Simulation summary

Cu₂ZrTeSeS (space group C2/m)
functional: r2SCAN
n-type DOS effective mass: 1.3 m₀
effective density of states for electrons at T = 300 K: 3.7e+19 cm⁻³
gap to the next-higher conduction band: 0.46 eV
effective mass of holes: 0.64 m₀
m_h* (DOS): 1.0 m₀
N_v at 300 K: 2.6e+19 cm⁻³

Mn3Pt4Ni (space group Cmmm), +2.4% uniaxial strain along [100]
functional: r2SCAN
net spin moment: 0.00 μB per atom

AgIn₂ (space group Cmmm)
functional: r2SCAN
ΔH_f: -0.03 eV atom⁻¹

Ba₂OsBiO₆ (space group R3̄), under 3 GPa
functional: PBEsol
remark: not the ground state
calculated energy band gap: 0.19 eV

BaSr2CoF8 (space group P2/m)
functional: r²SCAN+U
average net Bader charge per Ba atom: 1.70 e
average net Bader charge per Sr atom: 1.72 e
average net Bader charge per Co atom: 1.56 e
average net Bader charge per F atom: -0.84 e

C₆H₁₄N₄S₂ (space group P1̄)
functional: r²SCAN+rVV10
B/G: 2.30
longitudinal sound velocity: 3.87 km s⁻¹
speed of sound (transverse waves): 2.03 km s⁻¹
average elastic wave velocity v_m: 2.27 km s⁻¹
θ_Debye: 315 K
κ_min: 0.95 W/mK

ScVGe (space group P4/nmm)
functional: r2SCAN
EFG V_zz (Sc): -1.58 ×10²¹ V/m²
quadrupole asymmetry parameter for scandium: 0.00
magnitude of C_Q(Sc): 8.41 MHz
highest ν_NQR(Sc): 1.80 MHz
EFG V_zz (V): 1.31 ×10²¹ V/m²
quadrupole asymmetry parameter for vanadium: 0.00

La4MgIn (space group C2/m)
functional: r2SCAN
μ_0M_s: 0.007 T
spin polarization ratio at the Fermi level: -4 %

NaAl(CO₃)(OH)₂ (space group Imma)
functional: r2SCAN
magnitude of C_Q(Al): 6.25 MHz
highest ν_NQR(Al): 1.83 MHz
EFG V_zz (H): 3.41 ×10²¹ V/m²
quadrupole asymmetry parameter for hydrogen: 0.02
magnitude of C_Q(H): 0.235 MHz
highest ν_NQR(H): 0.178 MHz

Cs₃LaY₂S₆ (space group C2/m)
functional: r²SCAN+rVV10
rms atomic displacement of cesium per Cartesian direction at 0 K: 0.046 Å
rms atomic displacement of lanthanum per Cartesian direction at 0 K: 0.037 Å
rms atomic displacement of yttrium per Cartesian direction at 0 K: 0.040 Å
rms atomic displacement of sulfur per Cartesian direction at 0 K: 0.053 Å

ordered Sr₀.₅Ca₀.₅Te (space group P4/mmm)
functional: r²SCAN+rVV10
volume: 34.6 Å³ per atom

Ta4C2N (space group R-3m)
functional: r2SCAN
volume: 12.2 Å³ per atom